Computed values

compound; space group; system; functional; remark; result
Cs4ClI3; Cmmm; Rb substituting for Cs (next to 1 Cl and 5 I), 1 in 16; PBEsol; -; "calculated largest spacing between adjacent energy levels near the Fermi level 3.848 eV; calculated gap between the highest occupied and lowest unoccupied levels 3.848 eV"
MnIrO4; P2_1, No. 4; -; BEEF-vdW; doubtful; "DOS near E_F (about ±0.4 eV) 0.463 states/eV per atom; spin polarization near E_F 42.76 %; maximum atom-resolved spin moment 2.929 μB"
CsTmS2; R-3m, No. 166; (0001) plane strained biaxially by +1%; LDA (VWN); -; magnetic moment 0.50 Bohr magnetons per atom
melt-quenched amorphous GeSbTe (atomic ratio Ge:Sb:Te = 14:33:53); -; -; r2SCAN+rVV10; "a learned potential made the glass; this method failed its lab check; its conductivities tend to be low"; "Allen-Feldman thermal conductivity at 100 K 0.151 W m⁻¹ K⁻¹; Allen-Feldman thermal conductivity at 150 K 0.158 W m⁻¹ K⁻¹; Allen-Feldman thermal conductivity at 200 K 0.160 W m⁻¹ K⁻¹; Allen-Feldman thermal conductivity at 250 K 0.161 W m⁻¹ K⁻¹; Allen-Feldman thermal conductivity at 400 K 0.163 W m⁻¹ K⁻¹; Allen-Feldman thermal conductivity at 500 K 0.163 W m⁻¹ K⁻¹"
Ga5As3S3; Pmm2, No. 25; vacant S site, 1b (0 0.5 0.8), allowed μ_i giving the lowest defect E_form; r2SCAN with HSE06 band edges; -; "defect formation energy of the 0 charge state for E_F at the valence band edge 0.88 eV; defect formation energy of the -1 charge state for E_F at the valence band edge 2.32 eV; defect formation energy of the -2 charge state for E_F at the valence band edge 4.14 eV"
NbVAu2; P4/mmm; -1.5% biaxial strain in the (110) plane; HSE06; -; lowest zone-centre optic mode frequency (negative when imaginary) 78.59 cm-1
Pnma IrGe(101) on P63/mmc Mg(0001); -; -; r2SCAN+rVV10; -; "interface separation energy 2.54 J m⁻²; minimum distance across the interface d_min 2.59 angstrom; contact potential difference Φ(IrGe) − Φ(Mg) 1.12 eV"
1L-PtS2/1L-GeH; -; -; HSE06 with r2SCAN's spin-orbit shift; -; "calculated bandgap of GeH 1.95 eV; calculated bandgap of PtS2 2.62 eV"
CaLaY2In4; R-3m, No. 166; -; r2SCAN; -; electronic density of states at the Fermi level N(E_F) 0.47 per eV per atom
PbZn3S3Te; R3m, No. 160; -; r2SCAN; -; "unit-cell edge length a 3.923 angstrom; lattice parameter c 43.68 angstrom; density ρ 5.367 g/cm^3; mean NN distance 2.477 angstrom"
Ag3PS4; Pmn2_1, No. 31; -; r2SCAN; -; B_0 43 GPa
LaY8Al15N24; P1, No. 1; spin-unpolarized; r2SCANh; -; formation enthalpy -1.61 eV atom⁻¹
Y3GeS2; P-3m1; -; r2SCAN; -; "R at λ = 450 nm 29 %; R at λ = 550 nm 34 %; R at λ = 633 nm 37 %; R at λ = 650 nm 36 %"
Hf2Co3Ga; P6_3/mmc, No. 194; -; r2SCAN; -; "number of electrons in occupied 4p states per Ga atom 2.8; gallium 4p band centre (filled states only, Fermi level at zero) -3.39 eV"
Y2NiIn8; P4/mmm; -; r2SCAN; -; "spectral width of the hyperbolic regime 0.00 eV; mean imaginary part of the interband dielectric function from 800 to 2500 nm 43"
CoNiSi4; P4/mmm, No. 123; 300 K; r2SCAN; -; "median free path of the heat carriers 35 nm; median velocity of the phonons responsible for heat conduction 4.1 km/s; median lifetime of the phonons responsible for heat conduction 8.4 ps"